Calculated properties

Compound & Space group & Method & First-shell ⟨d⟩ at the Mo site [angstrom] \\
\hline
Mo$_4$Ru$_5$Ag & C2/m & r2SCAN & 2.827 \\